When RbNH2SO3 in Pbca is calculated with r2SCAN, the heat capacity C_v at 50 K is 40.8 J/(mol K), the heat capacity C_v at 100 K is 64.8 J/(mol K), the heat capacity C_v at 200 K is 91.2 J/(mol K), the heat capacity C_v at 298 K is 112.8 J/(mol K), the heat capacity C_v at 600 K is 151.2 J/(mol K) and the heat capacity C_v at 1000 K is 172.0 J/(mol K).

When tetragonal yttrium oxide chloride (YOCl) in P4/nmm is calculated with r2SCAN, the heat capacity C_v at 50 K is 13.8 J/(mol K), the heat capacity C_v at 100 K is 34.2 J/(mol K), the heat capacity C_v at 200 K is 55.2 J/(mol K), the heat capacity C_v at 298 K is 63.9 J/(mol K), the heat capacity C_v at 600 K is 71.7 J/(mol K) and the heat capacity C_v at 1000 K is 73.8 J/(mol K).

When ZnInGaTe4 in I-4 is calculated with r2SCAN+rVV10, the heat capacity C_v at 50 K is 80.5 J/(mol K), the heat capacity C_v at 100 K is 133.7 J/(mol K), the heat capacity C_v at 200 K is 162.4 J/(mol K), the heat capacity C_v at 298 K is 168.7 J/(mol K), the heat capacity C_v at 600 K is 172.9 J/(mol K) and the heat capacity C_v at 1000 K is 174.3 J/(mol K).

We ran r2SCAN+rVV10 on chalcopyrite GaSb₀.₅As₀.₅ and found that its heat capacity C_v at 50 K is 15.6 J/(mol K), its heat capacity C_v at 100 K is 31.6 J/(mol K), its heat capacity C_v at 200 K is 43.6 J/(mol K), its heat capacity C_v at 298 K is 47.0 J/(mol K), its heat capacity C_v at 600 K is 49.2 J/(mol K) and its heat capacity C_v at 1000 K is 49.6 J/(mol K).

We ran r2SCAN on Ir1 Mg1 O6 Y2 in P2₁/c and found that its heat capacity C_v at 50 K is 26 J/(mol K), its heat capacity C_v at 100 K is 75 J/(mol K), its heat capacity C_v at 200 K is 152 J/(mol K), its heat capacity C_v at 298 K is 193 J/(mol K), its heat capacity C_v at 600 K is 232 J/(mol K) and its heat capacity C_v at 1000 K is 243 J/(mol K).

We ran r2SCAN on Ba1 O8 P2 Pd1 in R3̄ and found that its heat capacity C_v at 50 K is 35 J/(mol K), its heat capacity C_v at 100 K is 84 J/(mol K), its heat capacity C_v at 200 K is 155 J/(mol K), its heat capacity C_v at 298 K is 199 J/(mol K), its heat capacity C_v at 600 K is 260 J/(mol K) and its heat capacity C_v at 1000 K is 283 J/(mol K).

We ran r2SCAN+U on alpha-chromium orthophosphate (CrPO4) and found that its heat capacity C_v at 50 K is 6.6 J/(mol K), its heat capacity C_v at 100 K is 28.2 J/(mol K), its heat capacity C_v at 200 K is 67.8 J/(mol K), its heat capacity C_v at 298 K is 93.6 J/(mol K), its heat capacity C_v at 600 K is 128.4 J/(mol K) and its heat capacity C_v at 1000 K is 141.0 J/(mol K).

We ran r2SCAN on Cu2 P2 Th1 in P3̄m1 and found that its heat capacity C_v at 50 K is 37.0 J/(mol K), its heat capacity C_v at 100 K is 74.5 J/(mol K), its heat capacity C_v at 200 K is 105.5 J/(mol K), its heat capacity C_v at 298 K is 115.5 J/(mol K), its heat capacity C_v at 600 K is 122.0 J/(mol K) and its heat capacity C_v at 1000 K is 124.0 J/(mol K).

We ran r2SCAN on Ca1 N2 Zr1 in R3̄m and found that its heat capacity C_v at 50 K is 7.6 J/(mol K), its heat capacity C_v at 100 K is 29.2 J/(mol K), its heat capacity C_v at 200 K is 62.8 J/(mol K), its heat capacity C_v at 298 K is 79.2 J/(mol K), its heat capacity C_v at 600 K is 93.6 J/(mol K) and its heat capacity C_v at 1000 K is 97.6 J/(mol K).

When Mg14 Ni1 O16 Zn1 in P4/mmm is calculated with r2SCAN+U, the heat capacity C_v at 50 K is 19 J/(mol K), the heat capacity C_v at 100 K is 144 J/(mol K), the heat capacity C_v at 200 K is 438 J/(mol K), the heat capacity C_v at 298 K is 595 J/(mol K), the heat capacity C_v at 600 K is 739 J/(mol K) and the heat capacity C_v at 1000 K is 774 J/(mol K).

When Ba1 Cu1 Dy1 Te3 in Cmcm is calculated with r2SCAN+rVV10, the heat capacity C_v at 50 K is 82.2 J/(mol K), the heat capacity C_v at 100 K is 125.4 J/(mol K), the heat capacity C_v at 200 K is 142.8 J/(mol K), the heat capacity C_v at 298 K is 146.4 J/(mol K), the heat capacity C_v at 600 K is 148.8 J/(mol K) and the heat capacity C_v at 1000 K is 149.4 J/(mol K).

We ran r2SCAN on IrSn4 in P3121 and found that its heat capacity C_v at 50 K is 56.0 J/(mol K), its heat capacity C_v at 100 K is 98.0 J/(mol K), its heat capacity C_v at 200 K is 117.0 J/(mol K), its heat capacity C_v at 298 K is 121.0 J/(mol K), its heat capacity C_v at 600 K is 124.0 J/(mol K) and its heat capacity C_v at 1000 K is 124.5 J/(mol K).